Calculated properties

formula & space group & method & remark & result \\
\hline
jeppeite (potassium hexatitanate) & - & DFT-r2SCAN & - & volume of the conventional unit cell (Z = 2) 533.0 Å³ \\
AgHfSb & P4/nmm & DFT-PBEsol & - & volume of the conventional unit cell (Z = 2) 130.4 Å³ \\
NdAsO4 & I41/a & r2SCAN+rVV10 & - & volume of the conventional unit cell (Z = 4) 302.4 Å³ \\
CSi$_7$ & Cm & DFT-r2SCAN & - & volume of the conventional unit cell 277.4 Å³; number of formula units Z 2; volume per atom 17.34 Å³ \\
vaesite (nickel disulfide) & - & PET-OMATPES (a learned potential that was trained on r2SCAN), at its own relaxed structure and not DFT's & - & volume of the conventional unit cell (12 atoms) 184.6 Å³ \\
ZnTiSb$_2$O$_6$ & P2$_1$/c & r2SCAN+rVV10 & - & volume of the conventional unit cell (Z = 4) 661.6 Å³ \\
Ir3TeSe5 & Cm & PET-OMat-S (machine-learned potential) & - & volume of the conventional unit cell 375.9 Å³; number of formula units Z 2 \\
HoTa$_3$O$_9$ & P2$_1$/m & DFT-r2SCAN & - & volume of the conventional unit cell (Z = 2) 319.0 Å³ \\
LiWN$_2$ & P6$_3$/mmc & DFT-r2SCAN & - & volume of the conventional unit cell (8 atoms) 77.52 Å³ \\
BeCdZnS3 & Cm & PET-OMAD-S (machine-learned potential) & - & volume of the conventional unit cell 230.2 Å³; number of formula units Z 2 \\
lead diselenide & I4/mcm & PET-MAD-S 1.6 (machine-learned potential) & - & volume of the conventional unit cell 328.9 Å³; number of atoms in the cell 12 \\
Ni$_2$CuAl & Pmmm & WC & - & volume of the conventional unit cell 44.93 Å³; number of formula units Z 1; volume per atom 11.23 Å³ \\
Cu2InAlSe2S2 & P1 & HSEsol & - & volume of the conventional unit cell (8 atoms) 167.4 Å³; volume per atom 20.93 Å³ \\
Ga$_2$TaBiO$_8$ & Cmmm & DFT-PBEsol & - & volume of the conventional unit cell (Z = 2) 272.2 Å³ \\
Ba$_3$In$_2$Zn & P4/mmm & DFT-PBEsol & - & volume of the conventional unit cell (6 atoms) 208.7 Å³ \\
Na$_2$PtS$_2$ & Immm & DFT-PBEsol & - & volume of the conventional unit cell (Z = 2) 197.0 Å³ \\
MgHf2In3 & P4/mmm & r2SCAN+D3(BJ)-ATM & - & volume of the conventional unit cell 128.5 Å³; number of atoms in the cell 6 \\
SrYO & C2/m & DFT-PBEsol & - & volume of the conventional unit cell 761.5 Å³; number of formula units Z 8 \\
TiPtSi & P6$_3$mc & DFT-r2SCAN & - & volume of the conventional unit cell 92.13 Å³; number of formula units Z 2; volume per atom 15.35 Å³ \\
MoNi$_3$ & Pmmn & EAM (force field) & doubtful: it relaxed to a cell whose proportions differ from the given one's by over 8% & volume of the conventional unit cell (8 atoms) 95.69 Å³ \\
RbKNaReO$_4$ & I$\bar{4}$ & DFT (LDA) & - & volume of the conventional unit cell (Z = 2) 267.7 Å³ \\
Mg2AlIn & P2/m & DFT-PBEsol & - & volume of the conventional unit cell 84.49 Å³; number of formula units Z 1 \\
Ni$_2$MnIn & Fm$\bar{3}$m & DFT-PBE & - & volume of the conventional unit cell 222.6 Å³; number of atoms in the cell 16 \\
Mg2Cd3ZnSe6 & P-4m2 & vdW-DF3-opt1 & - & volume of the conventional unit cell 315.1 Å³; number of atoms in the cell 12 \\